Simulation summary

GaCo3 (space group I4/mmm, tetragonal) by DFT-r2SCAN -> formation energy -0.05 eV atom⁻¹
cubic lanthanum sesquioxide (space group Ia-3, cubic), carbon replacing oxygen (C(O)) by r2SCAN with HSE06 band edges -> (-1/-2) double acceptor level above the valence band 3.72 eV, (-1/-2) double acceptor level below the conduction band 1.20 eV
Co2LaB6 (space group Immm, orthorhombic) by DFT-r2SCAN -> density of states at the Fermi energy 0.30 per eV per atom
LaBi(100) [Fm-3m] deposited on TlF(100) [Pbcm] by r2SCAN+rVV10 (remark: this method failed a lab check: work of separation) -> work of separation 0.475 J/m^2
Ba6W2ON6 (space group R-3) by r2SCAN+SOC -> SOC-induced valence-band spin splitting 0.00 meV, valence-band spin-splitting constant 0.00 eV Å, spin-orbit-induced spin splitting in the conduction band 0.00 meV, conduction-band spin-splitting coefficient α 0.00 eV Å
defect chalcopyrite HgGa2Te4 (space group I-4) by r2SCAN+rVV10 -> mean vibrational wavenumber of the Hg sublattice 62 cm-1, mean vibrational wavenumber of the Ga sublattice 161 cm-1, mean vibrational wavenumber of the Te sublattice 107 cm-1
monoclinic disilver telluride by DFT-r2SCAN -> C44 12.7 GPa, C55 10.5 GPa, C66 17.6 GPa, C15 -4.5 GPa, C25 -4.1 GPa, C35 -4.2 GPa
In2Cu2Se3S (space group C2, monoclinic), (110) face, top layer Cu, then Se, from the bulk band edges by DFT-r2SCAN -> conduction band minimum below the vacuum level 4.89 eV